DFT results

[r2SCAN+rVV10] Cl8 K2 U1 [C2/m, no. 12]: NN U–Cl separation = 2.45 Å, NN K–Cl separation = 3.05 Å
[r2SCAN] Au6 Ga1 Zn3 [P2_1/m, no. 11]: NN Au–Ga separation = 2.56 Å, NN Au–Zn separation = 2.61 Å